Simulation summary

Compound; Symmetry; Case; Method; Result
ordered Ba0.5Ca0.5Fe2O4; P-31m; at 300 K; r2SCAN+U; "cubic anharmonicity of the forces at classical thermal amplitudes as a percentage of the harmonic term 19; percentage of the inverse lifetime of heat-carrying phonons due to four-phonon collisions 16; tunnelling contribution as a percentage of thermal conductivity 18"
PtSe4; P21/c; at 600 K; r2SCAN+rVV10; "cubic anharmonicity of the forces at classical thermal amplitudes as a percentage of the harmonic term 23; percentage of the inverse lifetime of heat-carrying phonons due to four-phonon collisions 12; tunnelling contribution as a percentage of thermal conductivity 4"
Sr2SiO3Cl2; I4/m; at 300 K; r2SCAN meta-GGA; "cubic anharmonicity of the forces at classical thermal amplitudes as a percentage of the harmonic term 15; percentage of the inverse lifetime of heat-carrying phonons due to four-phonon collisions 16; tunnelling contribution as a percentage of thermal conductivity 33"
PdF2-type CoF2; -; at 300 K; r2SCAN+U; "cubic anharmonicity of the forces at classical thermal amplitudes as a percentage of the harmonic term 20; percentage of the inverse lifetime of heat-carrying phonons due to four-phonon collisions 7; tunnelling contribution as a percentage of thermal conductivity 9"
Cs2HgO2; I4/mmm; at 300 K; r2SCAN+rVV10; "cubic anharmonicity of the forces at classical thermal amplitudes as a percentage of the harmonic term 24; percentage of the inverse lifetime of heat-carrying phonons due to four-phonon collisions 16; tunnelling contribution as a percentage of thermal conductivity 9"
Sr3TeO6; P21/c; at 600 K; r2SCAN meta-GGA; "cubic anharmonicity of the forces at classical thermal amplitudes as a percentage of the harmonic term 20; percentage of the inverse lifetime of heat-carrying phonons due to four-phonon collisions 27; tunnelling contribution as a percentage of thermal conductivity 42"
Nb3Au2; I4/mmm; at 300 K; r2SCAN meta-GGA; "cubic anharmonicity of the forces at classical thermal amplitudes as a percentage of the harmonic term 14; percentage of the inverse lifetime of heat-carrying phonons due to four-phonon collisions 7; tunnelling contribution as a percentage of thermal conductivity 1"
TiFeRhGa; F-43m; at 300 K; r2SCAN meta-GGA; "cubic anharmonicity of the forces at classical thermal amplitudes as a percentage of the harmonic term 12; percentage of the inverse lifetime of heat-carrying phonons due to four-phonon collisions 8; tunnelling contribution as a percentage of thermal conductivity 1"
Sr2Zn2O2TeSe; P3m1; at 300 K; r2SCAN meta-GGA; "cubic anharmonicity of the forces at classical thermal amplitudes as a percentage of the harmonic term 22; percentage of the inverse lifetime of heat-carrying phonons due to four-phonon collisions 10; tunnelling contribution as a percentage of thermal conductivity 2"
MgNiSiO4; Pnma; at 300 K; r2SCAN+U; "cubic anharmonicity of the forces at classical thermal amplitudes as a percentage of the harmonic term 13; percentage of the inverse lifetime of heat-carrying phonons due to four-phonon collisions 3; tunnelling contribution as a percentage of thermal conductivity 4"
BiCoSbO6; P42nm; at 600 K; r2SCAN+U; "cubic anharmonicity of the forces at classical thermal amplitudes as a percentage of the harmonic term 20; percentage of the inverse lifetime of heat-carrying phonons due to four-phonon collisions 7; tunnelling contribution as a percentage of thermal conductivity 7"
CdAlBiTe; R3m; at 300 K; r2SCAN+rVV10; "cubic anharmonicity of the forces at classical thermal amplitudes as a percentage of the harmonic term 20; percentage of the inverse lifetime of heat-carrying phonons due to four-phonon collisions 28; tunnelling contribution as a percentage of thermal conductivity 1"
TiRhBi; F-43m; at 600 K; r2SCAN meta-GGA; "cubic anharmonicity of the forces at classical thermal amplitudes as a percentage of the harmonic term 22; percentage of the inverse lifetime of heat-carrying phonons due to four-phonon collisions 16; tunnelling contribution as a percentage of thermal conductivity 1"
Zn2InSbO6; R3; at 300 K; r2SCAN meta-GGA; "cubic anharmonicity of the forces at classical thermal amplitudes as a percentage of the harmonic term 15; percentage of the inverse lifetime of heat-carrying phonons due to four-phonon collisions 12; tunnelling contribution as a percentage of thermal conductivity 7"
Cs2PdI2Br4; I4/mmm; at 300 K; r2SCAN+rVV10; "cubic anharmonicity of the forces at classical thermal amplitudes as a percentage of the harmonic term 24; percentage of the inverse lifetime of heat-carrying phonons due to four-phonon collisions 20; tunnelling contribution as a percentage of thermal conductivity 25"
NiCrO4·H2O; C2/c; at 300 K; r2SCAN+U; "cubic anharmonicity of the forces at classical thermal amplitudes as a percentage of the harmonic term 16; percentage of the inverse lifetime of heat-carrying phonons due to four-phonon collisions 32; tunnelling contribution as a percentage of thermal conductivity 12"
SmF3; Pnma; at 300 K; r2SCAN meta-GGA; "cubic anharmonicity of the forces at classical thermal amplitudes as a percentage of the harmonic term 16; percentage of the inverse lifetime of heat-carrying phonons due to four-phonon collisions 4; tunnelling contribution as a percentage of thermal conductivity 8"
NdAlO3 perovskite; R-3c; at 600 K; r2SCAN meta-GGA; "cubic anharmonicity of the forces at classical thermal amplitudes as a percentage of the harmonic term 16; percentage of the inverse lifetime of heat-carrying phonons due to four-phonon collisions 16; tunnelling contribution as a percentage of thermal conductivity 20"
AgCrSnSe2S2; Imm2; at 300 K; r2SCAN meta-GGA; "cubic anharmonicity of the forces at classical thermal amplitudes as a percentage of the harmonic term 18; percentage of the inverse lifetime of heat-carrying phonons due to four-phonon collisions 12; tunnelling contribution as a percentage of thermal conductivity 5"
HgIn4As4Se; R3m; at 300 K; r2SCAN+rVV10; "cubic anharmonicity of the forces at classical thermal amplitudes as a percentage of the harmonic term 20; percentage of the inverse lifetime of heat-carrying phonons due to four-phonon collisions 30; tunnelling contribution as a percentage of thermal conductivity 3"
LaBiAl2O6; Imm2; at 600 K; r2SCAN meta-GGA; "cubic anharmonicity of the forces at classical thermal amplitudes as a percentage of the harmonic term 18; percentage of the inverse lifetime of heat-carrying phonons due to four-phonon collisions 19; tunnelling contribution as a percentage of thermal conductivity 37"
InCrF4; C2/c; at 300 K; r2SCAN+U; "cubic anharmonicity of the forces at classical thermal amplitudes as a percentage of the harmonic term 20; percentage of the inverse lifetime of heat-carrying phonons due to four-phonon collisions 22; tunnelling contribution as a percentage of thermal conductivity 23"
Mg2ZnS3; Cc; at 600 K; r2SCAN meta-GGA; "cubic anharmonicity of the forces at classical thermal amplitudes as a percentage of the harmonic term 29; percentage of the inverse lifetime of heat-carrying phonons due to four-phonon collisions 15"
MgCoF6; R-3; at 600 K; r2SCAN+U; "cubic anharmonicity of the forces at classical thermal amplitudes as a percentage of the harmonic term 24; percentage of the inverse lifetime of heat-carrying phonons due to four-phonon collisions 20; tunnelling contribution as a percentage of thermal conductivity 13"